Simulation summary

Crystal, Symmetry, Method, Remark, Energy of mixing from TiRuAl2 and HfRuAl2 in the F-43m structure [meV/atom]
HfTi2Ru3Al6, Imm2, HSE06, doubtful: it includes the strain energy of another functional's geometry, 0.593